First-principles data

| Compound | Space group | Case | Functional | Result |
|---|---|---|---|---|
| orthorhombic AgAuCuZn | No. 47 | on the lattice of RhAuCuZn | r²SCAN | DOS near E_F (about ±0.2 eV) 0.263 states/eV per atom; Fermi-surface average of v_F 10.84 10⁵ m/s; directionally averaged bare plasma frequency 8.687 eV; orientation-averaged ρλ product 8.161 10⁻¹⁶ Ω m² |
| TlMnGaF6 | P312 | - | r²SCAN+U | E above hull 22 meV/atom; theoretical density 4.86 g/cm³; energy of formation including the spin-orbit interaction -2.706 eV/atom |
| Nb2Mo2O11 | R-3m | sheet, 1 layer | MACE-MPA-0+D3(BJ) (machine-learned potential) | cleavage energy E_cl 0.51 J/m2 |
| tetragonal ordered MgS0.8Te0.2 | No. 119 | +2.25% biaxial strain in the (001) plane, other dimensions held | GGA-PBEsol | computed minimum direct band gap 1.834 eV |